First-principles data

| Crystal | Symmetry | Case | Method | Remark | Conduction-band effective mass [mₑ] | measured |
|---|---|---|---|---|---|---|
| Pb2Cd3Se4Te | No. 160 | - | PBEsol | doubtful: the gap is so narrow that the bands may be inverted | 0.18 | - |
| chalcopyrite copper aluminum disulfide | No. 122 | - | HSE06 | doubtful: the result may have an error that comes from the set-up or the analysis | 0.30 | electron mass = 0.12 m_e (single crystal, exciton reflectivity analysis) |
| TlLiMg2Se4 | No. 8 | - | mTASK | - | 0.24 | - |
| OCl2 | No. 141 | - | r2SCAN+D3(BJ) | - | 0.80 | - |
| Ca4Te3I2 | No. 12 | - | r2SCAN+rVV10 | - | 0.48 | - |
| InSbS | No. 8 | two-dimensional (2D) nanosheet, 1-layer | HSE12 | - | 0.63 | - |
| Hg2VF8 | C2/m | - | r2SCAN+U | - | 8.80 | - |
| MgTeO4 | No. 82 | - | r2SCAN | - | 0.73 | - |
| SrBiO4B | No. 14 | - | r2SCAN | - | 1.10 | - |
| magnesium aluminate (MgAl2O4) | No. 64 | - | r2SCAN | - | 0.38 | - |
| CdMgS2 | No. 156 | +2% (10-10) biaxial strain, out-of-plane dimension fixed | MS1 | - | 0.22 | - |
| Ca4ReN5 | I4 | - | r2SCAN | - | 3.00 | - |
| C11H17Br2InN4OS | No. 2 | - | r2SCAN+rVV10 | - | 5.70 | - |
| tetragonal perovskite sodium tantalate | - | - | r2SCAN | - | 0.46 | - |
| C20H16N14Ni | No. 2 | - | r2SCAN+rVV10 | - | 12.00 | - |
| Al3InO6 | No. 8 | - | r2SCAN | - | 0.36 | - |